According to r²SCAN, SrCa$_{2}$MgAu$_{4}$ intermetallic [R-3m, rhombohedral] has an Au 5d PDOS per atom integrated over occupied states of 9.8 and a centre of gravity of the occupied Au 5d states with respect to the Fermi energy of -4.72 eV.
According to r²SCAN, TiCoZn2 [Pmmn] has a Ti 3d partial density of states at the Fermi level per eV per Ti atom of 0.73, a Co 3d partial density of states at the Fermi level per eV per Co atom of 0.52 and a Zn 3d partial density of states at the Fermi level per eV per Zn atom of 0.011.
At the r²SCAN+rVV10 level, ZnC$_{2}$O$_{4}$·4H$_{2}$O [P3$_{1}$21, trigonal] shows a minimum H–O interatomic distance of 0.97 Å, a minimum C–O interatomic distance of 1.25 Å and a minimum Zn–O interatomic distance of 2.01 Å.
At the SCAN0 level, Ba$_{2}$OTe [P4/nmm, tetragonal] ((001) biaxial strain, ε = -3%) shows a theoretical bandgap of 3.46 eV. In experiments on unstrained Ba2OTe (P4/nmm), the optical gap is 3.0 eV (approximate value).
At the r²SCAN level, Nb3Sb(PO4)6 [R3] shows an electron polaron coupling constant α of 6.86 and an effective longitudinal optical phonon frequency of 80 meV.
According to r²SCAN with spin–orbit coupling, holes in SrCaCr2O8 [I-4m2] (remark: The holes are so heavy that they may hop rather than move in bands, which the calculation assumes) has a maximum S²σ/τ at 300 K of 18 ×10¹⁰ W/(m K² s), a maximum S²σ/τ at 600 K of 35 ×10¹⁰ W/(m K² s) and a maximum S²σ/τ at 900 K of 39 ×10¹⁰ W/(m K² s).
According to r²SCAN, BaMg$_{2}$In intermetallic [P4/nmm, tetragonal] has an interband imaginary permittivity ε″ at 0.5 eV of 22, an interband imaginary permittivity ε″ at 0.75 eV of 34, an interband imaginary permittivity ε″ at 1 eV of 40, an interband imaginary permittivity ε″ at 1.25 eV of 28, an interband imaginary permittivity ε″ at 1.5 eV of 29 and an interband imaginary permittivity ε″ at 2 eV of 18.
According to r²SCAN+rVV10 with HSE06 band edges, the Sr$_{2}$B$_{2}$O$_{5}$(001)/BaSb$_{2}$O$_{6}$(10-11) interface, coincidence cell 2 has a VBM of Sr$_{2}$B$_{2}$O$_{5}$ relative to BaSb$_{2}$O$_{6}$ of 0.773 eV and a CBM of Sr$_{2}$B$_{2}$O$_{5}$ relative to BaSb$_{2}$O$_{6}$ of 2.08 eV.
According to r²SCAN, Y$_{2}$ScPd$_{9}$ intermetallic [P4/mmm, tetragonal] has an Y 4d partial density of states at the Fermi level per eV per Y atom of 0.36, a Sc 3d partial density of states at the Fermi level per eV per Sc atom of 0.33 and a Pd 4d partial density of states at the Fermi level per eV per Pd atom of 0.28.
At the r²SCAN level, the strontium gold germanide SrAu$_{2}$Ge$_{2}$ [P4/nmm, tetragonal] (remark: metallic, and in good metals electrons carry most of the heat) shows a Pugh's ratio B/G of 3.57, a P-wave velocity V$_{P}$ of 3.38 km s⁻¹, a transverse acoustic velocity of 1.53 km s⁻¹, a v$_{m}$ of 1.72 km s⁻¹, a Debye temperature T$_{D}$ of 184 K and a κ$_{L}$,min of 0.46 W/(m K).
According to r²SCAN, LiCdBO3 [P-6] has an electronic part of the relative permittivity (ε$_{el}$) of 3.15, an ionic dielectric constant ε$_{ion}$ of 4.02, an optical refractive index of 1.77, a double refraction of 0.071, a normal-incidence reflectivity from ε$_{∞}$ of 0.078 and a clamped-ion polarisability of 6.46 Å³ per formula unit.
At the HSE level, the cesium rubidium phosphide CsRb$_{4}$P$_{4}$ [C2/m, monoclinic] shows a theoretical bandgap of 0.51 eV.
At the r²SCAN+rVV10 level, the SrF$_{2}$(111)/SiO$_{2}$(001) (P4$_{1}$2$_{1}$2) interface shows a shortest interatomic distance across the interface of 1.62 Å.
At the r²SCAN level, the yttrium aluminum tungsten oxide YAlWO$_{6}$ [P-31c, trigonal] shows a zz component of the Y electric-field-gradient tensor in its principal axis system of -2.60 ×10²¹ V/m², an EFG asymmetry (Y) of 0.00, a zz component of the Al electric-field-gradient tensor in its principal axis system of -0.138 ×10²¹ V/m², an EFG asymmetry (Al) of 0.00, a size of the Al NMR quadrupolar coupling C$_{Q}$ of 0.488 MHz and an Al NQR frequency ν$_{NQR}$ (highest line) of 0.146 MHz.
At the r²SCAN level, PbZrO4 [I41md] shows a hole effective mass in the ab plane of 2.0 m_0 and a m*$_{h}$,∥c of 2.0 m_0.
According to GGA-PBEsol, SnGe$_{4}$C [I-4m2, tetragonal] (remark: doubtful: the cell is unstable against strain in DFT) has an elastic stiffness constant C$_{11}$ of 65.95 GPa, an elastic stiffness constant C$_{12}$ of 107.4 GPa, an elastic stiffness constant C$_{13}$ of 57.65 GPa, an elastic stiffness constant C$_{33}$ of 117.7 GPa and an elastic stiffness constant C$_{44}$ of 46.82 GPa.